Within r2SCAN, Cd2F8MgPb (No. 10) is found to have a hole mass m_h at 12 degrees from [10−1] of 0.85 m₀, a hole effective mass along the b axis of 1.6 m₀ and a hole mass m_h at 11 degrees from [101] of 12 m₀.

Sn-site Sb in As4BeSn2Zn (No. 82) (Wyckoff 2d, x = 0, y = 0.5, z = 0.75) was studied in r2SCAN with HSE06 band edges, where its emission linewidth at room temperature for hole capture by the 0 charge state equals 0.21 eV.